Computed values

MACE-MPA-0 (machine-learned potential) gives Cu5Ir4Ni in No. 156 a ΔHf of 0.09 eV atom⁻¹.

HSE gives C3H7MgNO7 in P212121 a theoretical Eg (direct) of 6.69 eV and a theoretical band gap with SOC of 6.66 eV.

r²SCAN predicts that GeHf2O8Zr in No. 82 (remark: without LO-TO splitting) has a highest optical phonon frequency at Γ of 769 cm-1.

r²SCAN gives rock-salt LaTe in Fm-3m a Tc with μ* = 0.10 of 0.94 K and a Tc with μ* = 0.16 of 0.25 K.